With GGA-PBEsol, we obtain for B2 MoW (#221) a volume of the conventional unit cell of 31.04 Å³, a number of formula units Z of 1 and a volume per atom of 15.52 Å³.